Formula & Symmetry & Functional & Result \\
\hline
AgAsS$_3$ & Pnma & r2SCAN+rVV10 & unit cell volume (Z = 4) 486.0 Å³; volume per atom 24.30 Å³ \\
Ti$_2$RhN & R$\bar{3}$m & r2SCAN+SOC & unit cell volume (hexagonal axes, 12 atoms) 147.7 Å³ \\
In$_{32}$BiP$_{31}$ & P$\bar{4}$3m & r2SCAN+rVV10 & unit cell volume (Z = 1) 1651 Å³ \\
SrScNi$_2$Ga$_2$ & P$\bar{3}$m1 & r2SCAN+rVV10 & unit cell volume 113.3 Å³; number of atoms in the cell 6 \\
V$_4$W$_4$Mo$_3$ & C2/m & r²SCAN & unit cell volume (Z = 2) 326.7 Å³; volume per atom 14.85 Å³ \\
zirconium titanate & P4/mmm & GGA-PBEsol & unit cell volume (6 atoms) 60.07 Å³ \\
SrAgO$_2$ & C2/m & GGA-PBEsol & unit cell volume 241.7 Å³; number of atoms in the cell 16 \\
Sc4BiAs2 & Cmcm & r²SCAN & unit cell volume (28 atoms) 647.1 Å³ \\